Calculated properties

Ag2In2GeSe6 (space group Cc) by HSE06+D3 → volume of the conventional unit cell (44 atoms) 1105 Å³
Li2Ni31O32 (space group #164) by r²SCAN+U → volume of the conventional unit cell (65 atoms) 590.2 Å³, volume per atom 9.080 Å³
CrF3 (space group R-3c) by HSE06 hybrid DFT → volume of the conventional unit cell (hexagonal axes, 24 atoms) 299.0 Å³
TiSi3C4 (space group #38) by GFN1-xTB (tight binding) → volume of the conventional unit cell (Z = 2) 181.1 Å³
epsilon-hafnium(II) hydride by DFT (PBEsol) → volume of the conventional unit cell (Z = 2) 50.80 Å³
Ru2SiP (space group Pmc21) by DFT (PBEsol) → volume of the conventional unit cell (Z = 2) 104.9 Å³
Ba2H2Br3Cl (space group #6) by PET-MAD-S 1.6 (machine-learned potential) → volume of the conventional unit cell (8 atoms) 224.2 Å³
vacancy-ordered double perovskite cesium hexaiodohafnate by PET-OMAD-S (machine-learned potential) → volume of the conventional unit cell (Z = 4) 1521 Å³, volume per atom 42.25 Å³